compound	space group	functional	result
TaNbRu2Co4	Pmm2	r²SCAN	unit cell volume 101.7 Å³; number of atoms in the cell 8
tetragonal ZnCu2Ni	P4/mmm	SevenNet-l3i5 (machine-learned potential)	conventional cell volume 47.68 Å³; number of atoms in the cell 4; volume per atom 11.92 Å³
tetragonal MoHf7	I4/mmm	r²SCAN	volume of the unit cell (16 atoms) 336.5 Å³
orthorhombic Pb2SnPd6Ca3	Immm	optB88-vdW	unit cell volume 493.6 Å³; number of atoms in the cell 24; volume per atom 20.57 Å³
rhombohedral Cr3Nb2Si	R-3m	r²SCAN	unit-cell volume (hexagonal axes) 246.4 Å³; number of atoms in the cell 18
monoclinic Al3Cu2CoCa3Sr3	Cm	HSE	volume of the conventional unit cell (24 atoms) 751.2 Å³
Cu3Au-type InNi3	-	PET-OMat-S (machine-learned potential)	conventional cell volume 51.99 Å³; number of formula units Z 1
hexagonal AlInZr4C2	P-6m2	r²SCAN	conventional cell volume 143.1 Å³; number of formula units Z 1
scheelite-type ZnSrF4	-	r²SCAN	conventional cell volume 345.1 Å³; number of formula units Z 4
orthorhombic NiCoFe	Imm2	GGA-PBEsol	cell volume (6 atoms) 63.97 Å³
rhombohedral TlSbSe2	R3m	r²SCAN	cell volume (hexagonal axes, 12 atoms) 350.3 Å³; volume per atom 29.19 Å³
orthorhombic TiHfSi2O8	Pmmm	GGA-PBEsol	unit-cell volume (12 atoms) 116.8 Å³